First-principles data

(001) W2NiP3 surface (C2/m), P-terminated, with P and W beneath; r2SCAN meta-GGA; electron work function 5.07 eV
SbTe2 (P-3m1); r²SCAN+rVV10; net magnetization 0.00 Bohr magnetons per atom
(10-10) ordered Hg0.5Cd0.5Te surface (P3m1), HgTe-terminated, with CdTe beneath, from the bulk band edges; r²SCAN+rVV10; surface ionization energy 5.31 eV
Na2TmYTe4 (P2/m); r²SCAN+rVV10; atomic volume 30.7 Å^3/atom
Ag2(AsF6)F (Fd-3m); r²SCAN+rVV10; atomic volume 13.4 Å^3/atom
CaPdPtAl2 (P4/nmm); r2SCAN meta-GGA; ħω_p (intraband, unscreened) 4.85 eV; minimum unscreened plasma energy over polarizations 3.98 eV; ħω of the lowest plasmon 11.38 eV; plasmonic FOM (−Re ε/Im ε) at 633 nm 1.2; solar absorptance of an opaque sample 28 %; VLT (10 nm film) 38 %
CaMgSbI, 2D sheet, two layers, parallel, I over Ca; r²SCAN+D3(BJ); interlayer binding energy of the bilayer 0.178 J/m²
Sr2Zn3 (P-3m1); GGA-PBEsol; formation energy -0.16 eV per atom
BaTm2NiO5 (Pnma); r²SCAN+U and HSE06; frequency of the highest polar LO mode 621 cm^-1
AgCuHgSnTe4 (I-4), p-type conduction; r²SCAN + spin-orbit coupling (remark: The undoped crystal's own electrons and holes change the coefficient by 10 μV/K or more up to 10²⁰ per cm³ at 300 K, up to 10²⁰ at 600 K and up to 10²⁰ at 900 K, and the second set's often at heavier doping and lower temperature too. Those values, of which some even have their sign reversed, hang on the overlap, and on giving electrons and holes the same relaxation time. r2SCAN can close a real gap. HSE06 gives these bands a gap of 0.11 eV); thermopower S with 1e+18 carriers/cm³ at 900 K -32 μV/K; thermopower S with 1e+19 carriers/cm³ at 900 K -27 μV/K; thermopower S with 1e+20 carriers/cm³ at 900 K 26 μV/K; thermopower S with 1e+21 carriers/cm³ at 900 K 93 μV/K
ThPt2 (I4/mmm); r2SCAN meta-GGA; lightness in the CIE L*a*b* color space 77; color coordinate a* 1; CIELAB b* 4; CIE 1976 a,b chroma 4
Sc2VO5 (P1); r²SCAN+U; mean onsite force constant of the scandium atoms 241 N/m; mean onsite force constant of the vanadium atoms 431 N/m; mean onsite force constant of the oxygen atoms 215 N/m
(001) niobium surface (Cccm), 14.4 Å film; HSE12s+SOC (remark: doubtful: it includes the strain energy of another functional's geometry); surface energy σ 2.24 J/m²; vs measured: Nb (Im-3m): mean surface energy 2.1 J/m² (high temperature, near melting point)
silicon aluminum magnesium strontium oxide glass (Si0.57Al0.16Mg0.16Sr0.11O1.65); r²SCAN+rVV10 (remark: a learned potential made the glass); average Z*(Al) 2.68 e; average Z*(Mg) 2.01 e; average Z*(O) -1.69 e; average Z*(Si) 3.11 e; average Z*(Sr) 2.42 e
CrTi2NbN4 (Cm), spins up-up-down; HSE06 hybrid DFT (remark: doubtful: it includes the strain energy of another functional's geometry); E − E(FM start) 2.370 meV per Cr atom
Ca2ScPt2 (C2/c); r2SCAN meta-GGA; position of the reflectivity dip 420 nm; reflectance at the dip 34 %
ScPt2Cu (Pmmm); r2SCAN meta-GGA; Pt–Cu nearest-neighbor distance 2.70 angstrom; Sc–Pt nearest-neighbor distance 2.77 angstrom
RbNaLiSb (R3m); r²SCAN+rVV10; electron effective mass 0.19 m_e
Sc2GeTe (P63/mmc); optPBE-vdW; DOS within ~0.2 eV of E_F 0.203 states/eV per atom
ordered Mg0.5Cd0.5Se (P-6m2); PET-MAD-S 1.6 (machine-learned potential); atomic volume 26.1 Å^3/atom
Ba2LaTaO6 (Fm-3m); r2SCAN meta-GGA; mean Bader atomic volume of barium 24.6 Å^3; mean Bader atomic volume of lanthanum 17.3 Å^3; mean Bader atomic volume of tantalum 8.8 Å^3; mean Bader atomic volume of oxygen 14.8 Å^3
Y2Au6Al (P-3m1); r2SCAN meta-GGA; formation energy -0.70 eV per atom
zinc (0001) coating on zinc fluoride (110) (rutile structure); r²SCAN+rVV10; interlayer distance at the interface 2.44 angstrom
Na3BaSr2Sb3 (Amm2); r²SCAN+rVV10; hole effective mass along the a axis 0.22 m_e; hole mass along the b-axis 1.2 m_e; hole effective mass along [001] 1.6 m_e